Calculated properties

With r2SCAN, we obtain for Ba2Au3Sn4As (P-4m2, no. 115) a unit cell volume (10 atoms) of 267.2 Å³ and a volume per atom of 26.72 Å³.

With PBEsol, we obtain for NaScSeTe (R3m, no. 160) a unit-cell volume (hexagonal axes) of 300.8 Å³ and a number of atoms in the cell of 12.

Calculations on CoNi3Si8 (Cmmm) with PBEsol yield a conventional cell volume of 307.0 Å³ and a number of formula units Z of 2.

Calculations on WMo3Se4Te4 (Cm, no. 8) with rVV10 yield a volume of the unit cell (24 atoms) of 570.8 Å³ and a volume per atom of 23.78 Å³.

With SevenNet-0 (machine-learned potential), we obtain for Y4CdAuZn2 (Pmm2) a volume of the unit cell of 192.1 Å³ and a number of atoms in the cell of 8.

Calculations on PtIn3 (P42/mnm, no. 136) with PBE yield a unit-cell volume of 399.2 Å³ and a number of formula units Z of 4.

Calculations on BaSrTe2 (R3m, no. 160) with PBEsol+D3(BJ) yield a cell volume V (hexagonal axes) of 444.6 Å³ and a number of atoms in the cell of 12.

Calculations on HfNiIr2 (P4/mmm) with r2SCAN yield a unit cell volume (4 atoms) of 58.16 Å³.